DFT results

LiGaAl2O2N2 [Pmc21]; r²SCAN (remark: no self-trapped carrier was found); STH binding energy: 0.00 eV